When La4GeAsS2 (P2/m, monoclinic) is calculated with r2SCAN+rVV10, the energy above the convex hull is 13 meV atom⁻¹, the E_coh is 5.74 eV/atom, the Fermi-level density of states is 0.27 per eV per atom, the bare Sommerfeld coefficient is 5.04 mJ/(mol K²) and the density is 5.73 g/cm³.

When La2CuGa3 (Fmmm, orthorhombic) is calculated with r²SCAN, the energy above the convex hull is 23 meV atom⁻¹, the E_coh is 4.02 eV/atom, the Fermi-level density of states is 0.74 per eV per atom, the bare Sommerfeld coefficient is 10.50 mJ/(mol K²) and the density is 6.56 g/cm³.

When Y3Cu2Ge3 (Cmcm, orthorhombic) is calculated with r²SCAN, the energy above the convex hull is 52 meV atom⁻¹, the E_coh is 4.74 eV/atom, the Fermi-level density of states is 0.36 per eV per atom, the bare Sommerfeld coefficient is 6.72 mJ/(mol K²) and the density is 6.49 g/cm³.

We ran r²SCAN on filled skutterudite SrFe4P12 and found that its energy above the convex hull is 38 meV atom⁻¹, its E_coh is 4.06 eV/atom, its Fermi-level density of states is 0.43 per eV per atom, its bare Sommerfeld coefficient is 17.2 mJ/(mol K²) and its density is 4.74 g/cm³.

We ran r2SCAN+rVV10 on Mg4Bi3 (I-43d) and found that its energy above the convex hull is 79 meV atom⁻¹, its E_coh is 2.35 eV/atom, its Fermi-level density of states is 0.63 per eV per atom, its bare Sommerfeld coefficient is 10.43 mJ/(mol K²), its density is 6.71 g/cm³ and its DFT+SOC formation energy is -0.226 eV/atom.

We ran r²SCAN on K2Cu3ZnF12 (R-3m) and found that its energy above the convex hull is 5 meV atom⁻¹, its E_coh is 3.62 eV/atom, its Fermi-level density of states is 0.24 per eV per atom, its bare Sommerfeld coefficient is 10.1 mJ/(mol K²) and its density is 3.62 g/cm³.

When Sr3Fe2ScO9 (P-3m1, trigonal) is calculated with r2SCAN+U, the energy above the convex hull is 25 meV atom⁻¹, the Fermi-level density of states is 0.16 per eV per atom, the bare Sommerfeld coefficient is 5.7 mJ/(mol K²) and the density is 5.26 g/cm³.

When La2PdAg3 (Pmm2, orthorhombic) is calculated with r²SCAN, the energy above the convex hull is 39 meV atom⁻¹, the E_coh is 3.86 eV/atom, the Fermi-level density of states is 0.78 per eV per atom, the bare Sommerfeld coefficient is 10.98 mJ/(mol K²) and the density is 8.09 g/cm³.

We ran r²SCAN on C1b MnPtSb and found that its energy above the convex hull is 0.0 meV atom⁻¹, its E_coh is 4.43 eV/atom, its Fermi-level density of states is 0.30 per eV per atom, its bare Sommerfeld coefficient is 2.13 mJ/(mol K²), its density is 10.3 g/cm³ and its DFT+SOC formation energy is -0.590 eV/atom. In the lab, it shows a density of 10.38 g/cm³ (C1b, slowly cooled from 850 C, ordered).

We ran r2SCAN+rVV10 on KCr2Te4 (P2/m, monoclinic) and found that its energy above the convex hull is 13 meV atom⁻¹, its E_coh is 3.26 eV/atom, its Fermi-level density of states is 0.22 per eV per atom, its bare Sommerfeld coefficient is 3.71 mJ/(mol K²), its density is 4.95 g/cm³ and its DFT+SOC formation energy is -0.622 eV/atom.

When BaAu2ZnAl (I-4m2) is calculated with r²SCAN, the energy above the convex hull is 28 meV atom⁻¹, the E_coh is 3.39 eV/atom, the Fermi-level density of states is 0.47 per eV per atom, the bare Sommerfeld coefficient is 5.50 mJ/(mol K²), the density is 8.98 g/cm³ and the DFT+SOC formation energy is -0.620 eV/atom.

When Th4GeAsS2 (P2/m) is calculated with r2SCAN+rVV10, the energy above the convex hull is 3 meV atom⁻¹, the E_coh is 6.51 eV/atom, the Fermi-level density of states is 0.57 per eV per atom, the bare Sommerfeld coefficient is 10.80 mJ/(mol K²), the density is 9.33 g/cm³ and the DFT+SOC formation energy is -1.673 eV/atom.

We ran r²SCAN on Sr2AgIn4Ga3 (P-4m2) and found that its energy above the convex hull is 34 meV atom⁻¹, its E_coh is 2.86 eV/atom, its Fermi-level density of states is 0.27 per eV per atom, its bare Sommerfeld coefficient is 6.3 mJ/(mol K²) and its density is 6.36 g/cm³.

We ran r²SCAN on CrPd5 (P-62m, hexagonal) and found that its energy above the convex hull is 37 meV atom⁻¹, its E_coh is 4.07 eV/atom, its Fermi-level density of states is 1.35 per eV per atom, its bare Sommerfeld coefficient is 19.08 mJ/(mol K²) and its density is 10.88 g/cm³.

When Rb2HgPtBr6 (Fm-3m, cubic) is calculated with r2SCAN+rVV10, the energy above the convex hull is 77 meV atom⁻¹, the E_coh is 2.78 eV/atom, the Fermi-level density of states is 0.06 per eV per atom, the bare Sommerfeld coefficient is 1.4 mJ/(mol K²), the density is 5.49 g/cm³ and the DFT+SOC formation energy is -1.026 eV/atom.

We ran r²SCAN on NiPd3Ga (C2/m, monoclinic) and found that its energy above the convex hull is 85 meV atom⁻¹, its E_coh is 4.28 eV/atom, its Fermi-level density of states is 0.55 per eV per atom, its bare Sommerfeld coefficient is 6.50 mJ/(mol K²) and its density is 10.69 g/cm³.

We ran r²SCAN on Mg3Ag2Al7 (R-3m, rhombohedral) and found that its energy above the convex hull is 83 meV atom⁻¹, its E_coh is 3.00 eV/atom, its Fermi-level density of states is 0.32 per eV per atom, its bare Sommerfeld coefficient is 9.0 mJ/(mol K²) and its density is 3.61 g/cm³.

When YMgAuZn (F-43m, cubic) is calculated with r²SCAN, the energy above the convex hull is 24 meV atom⁻¹, the E_coh is 3.27 eV/atom, the Fermi-level density of states is 0.48 per eV per atom, the bare Sommerfeld coefficient is 4.52 mJ/(mol K²), the density is 7.79 g/cm³ and the DFT+SOC formation energy is -0.604 eV/atom.

When MgAg3Zn4 (Immm, orthorhombic) is calculated with r²SCAN, the energy above the convex hull is 35 meV atom⁻¹, the E_coh is 2.09 eV/atom, the Fermi-level density of states is 0.25 per eV per atom, the bare Sommerfeld coefficient is 4.80 mJ/(mol K²) and the density is 8.03 g/cm³.

We ran r²SCAN on La2AuO4 (Cmce, orthorhombic) and found that its energy above the convex hull is 81 meV atom⁻¹, its E_coh is 5.93 eV/atom, its Fermi-level density of states is 0.08 per eV per atom, its bare Sommerfeld coefficient is 1.33 mJ/(mol K²), its density is 8.14 g/cm³ and its DFT+SOC formation energy is -2.701 eV/atom.

When CuGaAl4 (C2/m, monoclinic) is calculated with r²SCAN, the energy above the convex hull is 112 meV atom⁻¹, the E_coh is 3.51 eV/atom, the Fermi-level density of states is 0.33 per eV per atom, the bare Sommerfeld coefficient is 4.68 mJ/(mol K²) and the density is 4.39 g/cm³.

When ordered Hg1.75Cd0.25H3 (P-1, triclinic) is calculated with r²SCAN, the energy above the convex hull is 70 meV atom⁻¹, the E_coh is 1.55 eV/atom, the Fermi-level density of states is 0.017 per eV per atom, the bare Sommerfeld coefficient is 0.20 mJ/(mol K²), the density is 7.18 g/cm³ and the DFT+SOC formation energy is 0.085 eV/atom.

When ScTiGa2 (P4/mmm) is calculated with r²SCAN, the energy above the convex hull is 55 meV atom⁻¹, the E_coh is 4.15 eV/atom, the Fermi-level density of states is 0.66 per eV per atom, the bare Sommerfeld coefficient is 6.20 mJ/(mol K²) and the density is 5.71 g/cm³.

We ran r²SCAN on Tb3Os4Ge13 (Pm-3n, cubic) (remark: 4f levels left out) and found that its energy above the convex hull is 36 meV atom⁻¹, its Fermi-level density of states is 0.35 per eV per atom, its bare Sommerfeld coefficient is 16.4 mJ/(mol K²), its density is 9.84 g/cm³ and its DFT+SOC formation energy is -0.336 eV/atom.